RPA, on RPBE's structures run on (110) Sn5Te6 surface (C2/m, No. 12), sites: 1 (remark: relaxed again to a volume 8% larger than its try's) finished: E_ads(H) from the RPA = 0.28 eV
r2SCAN+U+rVV10 run on Fe2VBr8 (C2/m, No. 12) finished: mean Fe spin moment together with the spin it induces in its surroundings = 5 μB, mean V spin moment together with the spin it induces in its surroundings = 3 μB
r2SCAN+SOC run on Cu2SnO3 (Imm2, No. 44) (remark: The undoped crystal's own electrons and holes change the coefficient by 10 μV/K or more up to 10²¹ per cm³ at 300 K, up to 10²¹ at 600 K and up to 10²¹ at 900 K, and the second set's often at heavier doping and lower temperature too. Those values, of which some even have their sign reversed, hang on the overlap, and on giving electrons and holes the same relaxation time. r2SCAN can close a real gap. HSE06 gives these bands no gap) finished: intrinsic Seebeck coefficient at 300 K = -14 μV/K, intrinsic Seebeck coefficient at 600 K = -15 μV/K, intrinsic Seebeck coefficient at 900 K = -26 μV/K
r²SCAN run on Y3NiRh (P2_1/m, No. 11) finished: mean atoms-in-molecules (AIM) charge on Y = 1.41 e, mean atoms-in-molecules (AIM) charge on Ni = -1.49 e, mean atoms-in-molecules (AIM) charge on Rh = -2.73 e
r2SCAN+rVV10 with HSE06 band edges run on V(110) on La2SiO5(−101) (X1 oxyorthosilicate structure) finished: Schottky barrier Φn = 1.97 eV
GGA-PBEsol run on La2Sb (Pnma), (110) surface, 8.1 Å film finished: vacuum work function = 2.89 eV
HSE run on Gd3Bi2O8 (Cm, No. 8) finished: electron band mass = 1.40 m_0
GGA-PBEsol run on alpha-Li2O, [001]–[110] shear strain: +2.25% finished: strain energy = 0.741 meV/atom, τ = 1.318 GPa
r2SCAN+rVV10 run on Al(OH)2I·2H2O (C2/c, No. 15) finished: b-axis hole effective mass = 7.5 m_0, mh* (∥ c) = 8.8 m_0, hole effective mass perpendicular to the bc plane = 18 m_0
mBEEF run on (010) HfPdSi surface (P2_1/m, No. 11), 7.8 Å thin film finished: vacuum work function = 4.49 eV
MACE-MPA-0 (machine-learned potential) run on ordered BaSn0.5Ge0.5 (Amm2, No. 38) finished: lowest ω_opt(Γ) (< 0 if imaginary) = 55.28 cm-1
a dielectric-dependent hybrid+SOC run on La0.5Y0.5ScO3/NaTa0.75Nb0.25O3 on SrTiO3(001) (remark: this method failed a lab check: barrier for electrons) finished: CBO (NaTa0.75Nb0.25O3 − La0.5Y0.5ScO3) = -2.74 eV
r²SCAN run on FeNi8 (I4/mmm) finished: computed band-gap energy = 0.00 eV
r2SCAN+rVV10 run on Ag2MgSiTe4 (I-42m, No. 121) finished: vibrational free energy F_vib at T = 50 K = 24 meV/atom, vibrational free energy F_vib at T = 100 K = 16 meV/atom, vibrational free energy F_vib at T = 200 K = -12 meV/atom, vibrational free energy F_vib at T = 298 K = -51 meV/atom, vibrational free energy F_vib at T = 600 K = -214 meV/atom, vibrational free energy F_vib at T = 1000 K = -490 meV/atom
GGA-PBEsol run on PdZn5 (Cmmm, No. 65) finished: E_form = -0.23 eV atom⁻¹
r2SCAN+rVV10 run on TiAl(101) on KCl(110) (rock salt structure) finished: metal–substrate distance = 2.22 angstrom
r²SCAN run on Mg4MnAu5 (P4/mmm) finished: free-carrier plasma frequency = 6.96 eV, rms Fermi velocity ⟨v_F²⟩^(1/2) = 10.5 ×10⁵ m/s, ρλ = 11.3 ×10⁻¹⁶ Ω m², lowest plasma frequency ωp = 6.42 eV, largest principal plasma frequency = 7.22 eV, ρ0λ along the best axis = 9.95 ×10⁻¹⁶ Ω m²
r²SCAN run on Y4Ni2In5 (P2/m) finished: stiffness coefficient c11 = 117 GPa, stiffness coefficient c12 = 45.2 GPa, stiffness coefficient c13 = 52.8 GPa, stiffness coefficient c22 = 89.3 GPa, stiffness coefficient c23 = 52.8 GPa, stiffness coefficient c33 = 118 GPa
DFT-LDA run on ordered PtReSe2.5Te1.5 (P3m1, No. 156) (remark: doubtful) finished: net magnetization = 0.00 μ_B/atom
r²SCAN run on ScAl3 (I4/mmm) (remark: metallic, and in good metals electrons carry most of the heat) finished: bulk-to-shear modulus ratio = 1.27, longitudinal sound velocity = 7.86 km s⁻¹, vt = 4.87 km s⁻¹, mean sound velocity vm = 5.37 km s⁻¹, Debye temperature = 618 K, lower limit of lattice thermal conductivity = 1.5 W m⁻¹ K⁻¹
r2SCAN+rVV10 run on C5H8NO8PSr2 (P-1) finished: electron effective mass at 23° from [111] = 2.1 m_0, electron effective mass at 18° from [1−10] = 6.4 m_0, electron effective mass at 3° from [01−1] = 9.8 m_0
r²SCAN run on PdCuAl2 (Fm-3m, No. 225) finished: near-Fermi-level density of states (DOS, window half-width ≈ 0.2 eV) = 0.195 states/eV per atom, ⟨vF⟩ = 12.46 10⁵ m/s, arithmetic mean of the Voigt and Reuss shear moduli = 53.42 GPa, Hill-averaged Young's modulus = 143.8 GPa, elastic tensor component C11 = 182.0 GPa, elastic tensor component C12 = 142.5 GPa
GGA-PBEsol run on LiCa2AlSe4 (I-4, No. 82) finished: lowest ω_opt(Γ) (< 0 if imaginary) = 61.14 cm-1, mean electronic dielectric constant ε∞ = 4.591, long-wavelength refractive index n∞ averaged over polarisation directions = 2.143, birefringence (ne − no) = -0.007
HSE run on Sr2ZnPtO6 (R-3, No. 148) finished: computed minimum vertical gap between the valence and conduction bands = 0.73 eV